We ran r2SCAN meta-GGA on GeHfPt in Pnma (+1% biaxial strain in the (010) plane) and found that its atomic volume is 17 Å³/atom. We ran r2SCAN+rVV10 on YAsO in P4/nmm and found that its E_form is -2.4 eV atom⁻¹. When Hg₃PbTe₄ in P4̄3m is calculated with DFT (PBEsol), the compression modulus is 37 GPa. We ran r2SCAN+rVV10 on rock-salt PbTe in Fm-3m and found that its crystallographic density D_x is 8.13 g/cm³, its formation energy ΔE_cp relative to the most competing phases is -282 meV atom⁻¹ and its cohesive energy (E_coh) is 3.29 eV atom⁻¹. In experiments on it, the density is 8.164 g/cm³ (rock salt) and the cohesive energy is 465 kJ/mol (heats of formation). We ran r2SCAN+rVV10 on P63/mmc C(0001) on P4mm BaTiO3(100), fit 2 (remark: this method failed a lab check: work of separation) and found that its work of separation (WoS) is 0.432 J/m2. We ran r2SCAN0 on Ba₂Br₂Te in R3̄m and found that its calculated energy gap is 4.4 eV. We ran r2SCAN meta-GGA on Mg₆S₅Se in C2/m (at 300 K) and found that its cubic-to-harmonic force ratio in percent at classical thermal displacements is 19 and its percent 4-phonon contribution to τ⁻¹ of heat-carrying phonons is 10. When MoNi3P2 in Pmc21 is calculated with r2SCAN meta-GGA, the electric field gradient V_zz at Mo is -6.01 ×10²¹ V/m², the electric field gradient asymmetry η at the molybdenum nucleus is 0.07, the Mo quadrupolar coupling constant C_Q (absolute value) is 3.20 MHz and the frequency of the uppermost Mo NQR line is 0.959 MHz. We ran r2SCAN meta-GGA on Mo₅Nb₂ in I4/mmm (+1.6% uniaxial strain along [110]) and found that its unit-cell parameter a is 3.199 Å, its cell parameter along the c axis is 22.34 Å, its crystallographic density D_x is 9.669 g/cm³, its mean NN distance is 2.728 Å, its d_min(Nb–first shell) is 2.758 Å and its distance from niobium to the furthest atom in its first coordination sphere is 2.823 Å. When VMo2Se2Te4 in P3m1 is calculated with r2SCAN+rVV10, the maximum local spin moment is 1.271 μB. When As₄BGa₂In in R3m (-2.4% biaxial strain in the (0001) plane, other dimensions held) is calculated with PET-MAD-S 1.6 (machine-learned potential), the frequency of the lowest Γ-point optical mode (negative values denote imaginary frequencies) is 41.50 cm⁻¹. When holes in BaCaAg2P2 in P-3m1 is calculated with r2SCAN with spin–orbit coupling (remark: The undoped crystal's own electrons and holes change the coefficient by 10 μV/K or more up to 10¹⁹ per cm³ at 600 K and up to 10¹⁹ at 900 K, and the second set's often at heavier doping and lower temperature too. Those values hang on the gap, and on giving electrons and holes the same relaxation time. r2SCAN usually makes a gap too narrow. HSE06 gives these bands a gap of 0.55 eV), the maximum power factor per unit relaxation time (PF/τ) at 300 K is 5.0 ×10¹⁰ W/(m K² s), the maximum power factor per unit relaxation time (PF/τ) at 600 K is 14 ×10¹⁰ W/(m K² s) and the maximum power factor per unit relaxation time (PF/τ) at 900 K is 24 ×10¹⁰ W/(m K² s). We ran r2SCAN meta-GGA on AlNi₆W in P4/mmm and found that its compression modulus is 231 GPa. When Ga₅MgPd₆ in Cmmm is calculated with r2SCAN meta-GGA, the volume-normalised absorption cross-section of a small spherical particle in water over 400–700 nm is 32 μm²/μm³ and the volume-normalised absorption cross-section of a small spherical particle in water over 700–1350 nm is 2.7 μm²/μm³. We ran LAK on As₂BiCa₄Mg₂Sb in Cm (+1% uniaxial strain along [001]) and found that its conduction-band effective mass is 0.33 m_e. When BaCoO₆Te in P312 is calculated with r2SCAN+U, the atomic volume is 14 Å³/atom. When BaFePuO6 in P-31c is calculated with r2SCAN+U, the size of the spin moment per iron atom with spin-orbit interaction included is 3.96 μB, the size of the spin moment per plutonium atom with spin-orbit interaction included is 1.17 μB and the total spin magnetic moment with spin-orbit coupling is 5.96 μB per formula unit. We ran r2SCAN with HSE06 band edges on a Sm-on-Sc antisite in monoclinic Sm2CoScO6 in P2_1/c (optimal growth conditions for forming the defect) (remark: further charges may be stable) and found that its formation energy at the VBM for charge state 0 is 1.86 eV. When Rb3Bi2SbTe6 in C2/m is calculated with r2SCAN+rVV10, the calculated energy gap is 1.1 eV. When a (110) slab of Al₄BaO₁₂Sb₂ in I4/m (terminated by a half layer of Ba, with 3 O beneath, from the bulk band edges) is calculated with r2SCAN meta-GGA, the E_vac − E_VBM is 6.0 eV. We ran r2SCAN meta-GGA on the (12-30) surface of Ba3Rh(CN)3 in P63/m and found that its surface energy per unit area is 0.5 J/m2. We ran r2SCAN meta-GGA on AlGe₂Ni in I4/mmm and found that its crystallographic density D_x is 6.01 g/cm³, its formation energy ΔE_cp relative to the most competing phases is 151 meV atom⁻¹, its cohesive energy (E_coh) is 4.19 eV atom⁻¹ and its N(E_F) is 0.25 per eV per atom. When Co₂Ni₂Ru in C2/m is calculated with DFT (PBEsol), the near-Fermi-level density of states (DOS, window half-width ≈ 0.2 eV) is 1.445 states/eV per atom, the spin polarization P close to the Fermi level is -18.83 % and the maximum local spin moment is 1.470 μB. When Ir₃Os in Pm3̄m is calculated with G0W0 from r2SCAN, the τ_e at 2 eV (G₀W₀) is 4.0 fs, the inelastic mean free path of electrons at 2 eV from one-shot GW is 3.3 nm, the inelastic mean free path of electrons at 5 eV from one-shot GW is 2.1 nm, the τ_h at 2 eV (G₀W₀) is 6.6 fs and the inelastic scattering length of holes at 2 eV in the G0W0 approximation is 4.0 nm.